{"compound": "F5H2K3Mn2", "space_group": "Immm", "method": "r2SCAN+rVV10", "conduction-band density of states effective mass [m0]": 4.17, "hole DOS mass [m0]": 7.42, "minimum interband spacing to the next-higher band over near-edge electron states [eV]": 0.00, "electron effective mass in the lightest direction [m0]": 3.47, "maximum directional electron effective mass [m0]": 12.98, "energy separation between the CBM and the opposite-spin conduction band edge [eV]": 0.00}
{"compound": "BBeCN3", "space_group": "P63/m", "method": "a calculation of effective masses (r2SCAN on HSE06's structure, without spin-orbit coupling)", "conduction-band density of states effective mass [m0]": 0.53, "hole DOS mass [m0]": 4.62, "mean hole effective mass mh* [m0]": 1.44, "minimum interband spacing to the next-higher band over near-edge electron states [eV]": 0.30, "electron effective mass in the lightest direction [m0]": 0.27, "maximum directional electron effective mass [m0]": 2.15}
{"compound": "ZrVO4", "space_group": "P2/c", "method": "r2SCAN+rVV10", "conduction-band density of states effective mass [m0]": 1.83, "hole DOS mass [m0]": 2.42, "minimum interband spacing to the next-higher band over near-edge electron states [eV]": 0.41, "electron effective mass in the lightest direction [m0]": 2.27, "maximum directional electron effective mass [m0]": 3.50, "energy separation between the CBM and the opposite-spin conduction band edge [eV]": 0.82}